With DFT-r2SCAN, we obtain for VFeAl (I4mm) a Vzz(V) of 1.77 ×10²¹ V/m², an EFG asymmetry (V) of 0.00, a magnitude of CQ(V) of 2.23 MHz, a highest ν_NQR(V) of 0.478 MHz, a Vzz(Fe) of -0.41 ×10²¹ V/m² and an EFG asymmetry (Fe) of 0.00. Calculations on SrUS2F (P4/nmm) with DFT-r2SCAN yield a magnetic moment of 0.00 μB/atom. Calculations on orthorhombic Dy4MgAl3B16 (Pmm2) with DFT-r2SCAN yield an electrical resistivity at 300 K of 12.2 micro-ohm cm. With r²SCAN, with independent particles, we obtain for rhombohedral W3N (R-3c) an imaginary refractive index k of the film at 365 nm of 2.73 and a refractive index n of the film at 365 nm of 3.42. Calculations on fcc strontium with HSE06+D3 yield a magnetic moment of 0.16 μB/atom. Calculations on TiMo3 (Immm) with DFT-r2SCAN yield an ε2^inter(0.5 eV) of 79, an ε2^inter(0.75 eV) of 59, an ε2^inter(1 eV) of 56, an ε2^inter(1.25 eV) of 48, an ε2^inter(1.5 eV) of 40 and an ε2^inter(2 eV) of 31. Calculations on hexagonal CaGa4Al (P6/mmm) with DFT-r2SCAN yield a distance between nearest gallium atoms of 2.59 Å, a nearest-neighbour bond length d(Ga–Al) of 2.94 Å and a nearest-neighbour bond length d(Ca–Ga) of 3.21 Å. With r²SCAN+rVV10, we obtain for Ni2Si(100) on a BaO2H2(001) substrate a minimum interfacial distance of 2.00 Å and an interface dipole potential of 3.12 eV.